Simulation summary

Calculations on fergusonite yttrium orthotantalate (C2/c, No. 15) (temperature: 300) with HSE06 yield a c-axis lattice thermal conductivity at 300 K from the Boltzmann transport equation with HSE06 of 6.28 W/(m K).
Calculations on PtSe (R3m, No. 160) (+3% (0001) biaxial strain) with PET-OMAD-S (machine-learned potential) yield a lowest q = 0 optical phonon frequency ν_opt (minus sign if imaginary) of 71.83 cm^-1.
Calculations on Lu4AuCu2Ga (R-3m) with SOGGA yield a near-Fermi-level density of states (DOS, window half-width ≈ 0.2 eV) of 0.604 states/eV per atom.
With r2SCAN, we obtain for Sr2InTeO6 (P21/c) an ωp of 2.72 eV, an rms band velocity at the Fermi level of 5.27 ×10⁵ m/s, a ρ0 × λ of 36.5 ×10⁻¹⁶ Ω m², a lowest plasma frequency ωp of 2.56 eV, a largest principal plasma frequency of 2.90 eV and a ρλ product along the best axis of 31.7 ×10⁻¹⁶ Ω m².
With r2SCAN, we obtain for TlSnHF6 (P1, No. 1) an effective electron mass at 16° to the a direction of 0.79 mₑ, a me* at 16° from the ab-plane normal of 0.85 mₑ and a me* at 5° from the (010) plane normal of 0.95 mₑ.
Calculations on Cl on the O site (Cl_O) in CaFe2O4-type magnesium aluminium oxide (Wyckoff 4c, x = 0.3, y = 0.25, z = 0.83, in the chemical potential limit that most favors the defect) with r²SCAN with HSE06 band edges (remark: further charges may be stable) yield an E_f(q = +1, EF = E_VBM) of -1.07 eV and an E_f(q = -1, EF = E_VBM) of 13.85 eV.
With r2SCAN, we obtain for GaAl4P5 (Imm2, No. 44) a maximum e33 over all directions of 0.03 C m⁻², a maximum longitudinal piezoelectric strain coefficient of 0.2 pC/N, a maximum shear piezoelectric coefficient d of 0.4 pC/N, a magnitude of dh of 0.0 pC/N, a maximum g33 over all directions of 2.4 mV m/N and a maximum thickness-mode electromechanical coupling coefficient k_t² of 0.0 %.
Calculations on gamma-indium(II) selenide (temperature: 300 K) with r²SCAN+rVV10 yield a median speed of heat-carrying phonons along the highest-κ direction of 1.3 km s⁻¹ and a median lifetime of phonons carrying heat along the best-conducting direction of 42 ps.